{"formula": "CoNi7Si2Ge2", "sg": "Pm", "xc": "PBEsol", "density of states within about 0.4 eV of the Fermi level [states/eV per atom]": 0.466}